Simulation summary

[r²SCAN] monoclinic La4RuAu3 [#6]: elastic tensor component C11 = 99.4 GPa, elastic tensor component C12 = 54.3 GPa, elastic tensor component C13 = 51.9 GPa, elastic tensor component C22 = 89.1 GPa, elastic tensor component C23 = 58.4 GPa, elastic tensor component C33 = 85.7 GPa
[r²SCAN] monoclinic Hf3Se4 [#12]: elastic tensor component C46 = 1.0 GPa
[r²SCAN] cubic Y4ZnAl12 [#229]: elastic tensor component C11 = 130 GPa, elastic tensor component C12 = 48.2 GPa, elastic tensor component C44 = 51.2 GPa
[r²SCAN] Mg13Ag2 [P-1]: elastic tensor component C11 = 68.4 GPa, elastic tensor component C12 = 33.8 GPa, elastic tensor component C13 = 30.5 GPa, elastic tensor component C22 = 85.3 GPa, elastic tensor component C23 = 15.6 GPa, elastic tensor component C33 = 81.3 GPa
[r2SCAN+U] triclinic ScZrV2O6 [#1]: elastic tensor component C44 = 94.0 GPa, elastic tensor component C55 = 89.4 GPa, elastic tensor component C66 = 73.1 GPa, elastic tensor component C14 = -5.4 GPa, elastic tensor component C15 = 0.1 GPa, elastic tensor component C16 = -3.4 GPa
[r²SCAN] monoclinic RhPt3B2 [#6]: elastic tensor component C11 = 283 GPa, elastic tensor component C12 = 212 GPa, elastic tensor component C13 = 257 GPa, elastic tensor component C22 = 323 GPa, elastic tensor component C23 = 189 GPa, elastic tensor component C33 = 305 GPa
[r2SCAN+rVV10] tetragonal MgBeTe2 [#115]: elastic tensor component C11 = 83.2 GPa, elastic tensor component C12 = 18.9 GPa, elastic tensor component C13 = 37.5 GPa, elastic tensor component C33 = 79.8 GPa, elastic tensor component C44 = 24.9 GPa, elastic tensor component C66 = 12.9 GPa
[r²SCAN] MgCo6As4 [P-6m2]: elastic tensor component C11 = 272 GPa, elastic tensor component C12 = 107 GPa, elastic tensor component C13 = 103 GPa, elastic tensor component C33 = 227 GPa, elastic tensor component C44 = 68.5 GPa
[r²SCAN] monoclinic Ba2SnOF6 [#9]: elastic tensor component C44 = 30.6 GPa, elastic tensor component C55 = 31.7 GPa, elastic tensor component C66 = 30.1 GPa, elastic tensor component C15 = -16.0 GPa, elastic tensor component C25 = 6.4 GPa, elastic tensor component C35 = -17.1 GPa
[r²SCAN] Ba3Sn4Ge2 [C2/m]: elastic tensor component C11 = 83.8 GPa, elastic tensor component C12 = 11.0 GPa, elastic tensor component C13 = 20.5 GPa, elastic tensor component C22 = 77.7 GPa, elastic tensor component C23 = 39.4 GPa, elastic tensor component C33 = 61.2 GPa
[r²SCAN] Cu2Sb-type MnAlGe [#129]: elastic tensor component C11 = 175 GPa, elastic tensor component C12 = 78.9 GPa, elastic tensor component C13 = 57.8 GPa, elastic tensor component C33 = 260 GPa, elastic tensor component C44 = 66.9 GPa, elastic tensor component C66 = 99.8 GPa
[r2SCAN+U] triclinic SrV(BO3)2 [#2]: elastic tensor component C11 = 284 GPa, elastic tensor component C12 = 72.5 GPa, elastic tensor component C13 = 86.7 GPa, elastic tensor component C22 = 283 GPa, elastic tensor component C23 = 81.4 GPa, elastic tensor component C33 = 118 GPa
[r2SCAN+U+rVV10] monoclinic MnGe2F6 [#15] (remark: elastically unstable): elastic tensor component C46 = -0.3 GPa
[r²SCAN] Nb3In [Cmcm]: elastic tensor component C11 = 202 GPa, elastic tensor component C12 = 115 GPa, elastic tensor component C13 = 141 GPa, elastic tensor component C22 = 263 GPa, elastic tensor component C23 = 81.1 GPa, elastic tensor component C33 = 274 GPa
[r2SCAN+rVV10] monoclinic K3RhCl6 [#14]: elastic tensor component C46 = -2.0 GPa
[r²SCAN] RuSbAs [Pmn21]: elastic tensor component C44 = 133 GPa, elastic tensor component C55 = 64.3 GPa, elastic tensor component C66 = 118 GPa
[r²SCAN] tetragonal Y2Pt3AuSi4 [#115]: elastic tensor component C11 = 239 GPa, elastic tensor component C12 = 95.7 GPa, elastic tensor component C13 = 133 GPa, elastic tensor component C33 = 240 GPa, elastic tensor component C44 = 64.1 GPa, elastic tensor component C66 = 36.1 GPa
[r²SCAN] Y2Ir3Si [R-3m]: elastic tensor component C11 = 334 GPa, elastic tensor component C12 = 107 GPa, elastic tensor component C13 = 120 GPa, elastic tensor component C33 = 327 GPa, elastic tensor component C44 = 43.6 GPa, elastic tensor component C14 = 0.5 GPa
[r²SCAN] trigonal BaPtTaO6 [#149]: elastic tensor component C11 = 179 GPa, elastic tensor component C12 = 101 GPa, elastic tensor component C13 = 61.4 GPa, elastic tensor component C33 = 101 GPa, elastic tensor component C44 = 29.0 GPa, elastic tensor component C15 = -18.6 GPa
[r²SCAN] Sr2Au4InGe3 [P-4m2]: elastic tensor component C11 = 114 GPa, elastic tensor component C12 = 42.9 GPa, elastic tensor component C13 = 68.1 GPa, elastic tensor component C33 = 116 GPa, elastic tensor component C44 = 29.4 GPa, elastic tensor component C66 = 21.8 GPa
[r2SCAN+rVV10] AsSeS [P21]: elastic tensor component C11 = 24.0 GPa, elastic tensor component C12 = 8.1 GPa, elastic tensor component C13 = 9.2 GPa, elastic tensor component C22 = 19.7 GPa, elastic tensor component C23 = 8.9 GPa, elastic tensor component C33 = 21.6 GPa
[r2SCAN+rVV10] triclinic ZnSb2F12 [#2]: elastic tensor component C24 = 0.5 GPa, elastic tensor component C25 = -0.9 GPa, elastic tensor component C26 = 0.3 GPa, elastic tensor component C34 = 0.2 GPa, elastic tensor component C35 = -2.4 GPa, elastic tensor component C36 = 1.1 GPa
[r²SCAN] beta-Y2Si2O7: elastic tensor component C11 = 311 GPa, elastic tensor component C12 = 91.7 GPa, elastic tensor component C13 = 111 GPa, elastic tensor component C22 = 202 GPa, elastic tensor component C23 = 123 GPa, elastic tensor component C33 = 204 GPa
[r2SCAN+rVV10] monoclinic C6H4BCl3N2Se [#12]: elastic tensor component C11 = 24.7 GPa, elastic tensor component C12 = 10.4 GPa, elastic tensor component C13 = 8.7 GPa, elastic tensor component C22 = 15.2 GPa, elastic tensor component C23 = 4.1 GPa, elastic tensor component C33 = 33.8 GPa
[r²SCAN] orthorhombic Ti2VRh5 [#55]: elastic tensor component C44 = 95.8 GPa, elastic tensor component C55 = 106 GPa, elastic tensor component C66 = 53.0 GPa
[r2SCAN+rVV10] orthorhombic TiP2Se6 [#43]: elastic tensor component C44 = 10.6 GPa, elastic tensor component C55 = 0.8 GPa, elastic tensor component C66 = 11.3 GPa
[r²SCAN] triclinic Nb13In2 [#2]: elastic tensor component C24 = -1.6 GPa, elastic tensor component C25 = 1.9 GPa, elastic tensor component C26 = -3.0 GPa, elastic tensor component C34 = -0.4 GPa, elastic tensor component C35 = 4.7 GPa, elastic tensor component C36 = 4.1 GPa
[r²SCAN] monoclinic Zr2FeGe [#11]: elastic tensor component C46 = -6.0 GPa
[r²SCAN] Zn3NF3 [Pm-3m]: elastic tensor component C11 = 225 GPa, elastic tensor component C12 = 104 GPa, elastic tensor component C44 = 60.1 GPa
[r²SCAN] tetragonal Pd6GaBi [#123]: elastic tensor component C11 = 203 GPa, elastic tensor component C12 = 139 GPa, elastic tensor component C13 = 135 GPa, elastic tensor component C33 = 206 GPa, elastic tensor component C44 = 63.2 GPa, elastic tensor component C66 = 58.7 GPa
[r²SCAN] tetragonal Li8N2Te [#109]: elastic tensor component C11 = 107 GPa, elastic tensor component C12 = 24.0 GPa, elastic tensor component C13 = 21.8 GPa, elastic tensor component C33 = 102 GPa, elastic tensor component C44 = 37.0 GPa, elastic tensor component C66 = 41.5 GPa
[r²SCAN] monoclinic LaTaO4 [#13]: elastic tensor component C46 = -11.6 GPa